BaSrInSn (Amm2); r2SCAN; plasma frequency: 1.86 eV; √⟨v_F²⟩: 3.44 ×10⁵ m/s; electrical resistivity times electron MFP: 50.9 ×10⁻¹⁶ Ω m²; minimum plasma energy ħω_p: 0.61 eV; largest intraband plasma frequency: 2.87 eV; best-axis ρλ: 22.8 ×10⁻¹⁶ Ω m²
intermetallic Ta4Mn3Fe (Pmmm); r2SCAN; plasma frequency: 4.07 eV; √⟨v_F²⟩: 4.39 ×10⁵ m/s; electrical resistivity times electron MFP: 15.2 ×10⁻¹⁶ Ω m²; minimum plasma energy ħω_p: 3.77 eV; largest intraband plasma frequency: 4.32 eV; best-axis ρλ: 11.9 ×10⁻¹⁶ Ω m²
AgZn2MnS4 (I-42m); r2SCAN; plasma frequency: 2.09 eV; √⟨v_F²⟩: 3.09 ×10⁵ m/s; electrical resistivity times electron MFP: 37.5 ×10⁻¹⁶ Ω m²; minimum plasma energy ħω_p: 1.66 eV; largest intraband plasma frequency: 2.28 eV; best-axis ρλ: 31.6 ×10⁻¹⁶ Ω m²
strontium cobalt rhodium germanide (SrCoRhGe2) (I-4m2); r2SCAN; plasma frequency: 3.24 eV; √⟨v_F²⟩: 5.14 ×10⁵ m/s; electrical resistivity times electron MFP: 25.4 ×10⁻¹⁶ Ω m²; minimum plasma energy ħω_p: 2.83 eV; largest intraband plasma frequency: 3.92 eV; best-axis ρλ: 20.1 ×10⁻¹⁶ Ω m²
intermetallic YAuGa (P63/mmc); r2SCAN; plasma frequency: 5.36 eV; √⟨v_F²⟩: 7.46 ×10⁵ m/s; electrical resistivity times electron MFP: 13.3 ×10⁻¹⁶ Ω m²; minimum plasma energy ħω_p: 4.40 eV; largest intraband plasma frequency: 6.88 eV; best-axis ρλ: 7.97 ×10⁻¹⁶ Ω m²
intermetallic YScPdAg (P4mm); r2SCAN; plasma frequency: 5.60 eV; √⟨v_F²⟩: 5.64 ×10⁵ m/s; electrical resistivity times electron MFP: 9.27 ×10⁻¹⁶ Ω m²; minimum plasma energy ħω_p: 5.32 eV; largest intraband plasma frequency: 5.73 eV; best-axis ρλ: 8.96 ×10⁻¹⁶ Ω m²
intermetallic Ti4TaRh3 (P4/mmm); r2SCAN; plasma frequency: 4.25 eV; √⟨v_F²⟩: 3.31 ×10⁵ m/s; electrical resistivity times electron MFP: 9.76 ×10⁻¹⁶ Ω m²; minimum plasma energy ħω_p: 2.49 eV; largest intraband plasma frequency: 4.90 eV; best-axis ρλ: 7.54 ×10⁻¹⁶ Ω m²
YRuRh2C (P4/mmm); r2SCAN; plasma frequency: 3.89 eV; √⟨v_F²⟩: 3.46 ×10⁵ m/s; electrical resistivity times electron MFP: 12.4 ×10⁻¹⁶ Ω m²; minimum plasma energy ħω_p: 3.61 eV; largest intraband plasma frequency: 4.40 eV; best-axis ρλ: 9.51 ×10⁻¹⁶ Ω m²